r²SCAN gives B2 MnNi (Pm-3m) a total magnetic moment per formula unit of 4.81 μB.
r²SCAN+U+rVV10 predicts that manganese(III) arsenate (C2/c) has a total magnetic moment per formula unit of 4.00 μB.
r²SCAN gives La2PtO5 (P4_2/m) a total magnetic moment per formula unit of 0.00 μB.
r²SCAN gives Ti2BeSi2 (C2/m) a total magnetic moment per formula unit of 0.00 μB.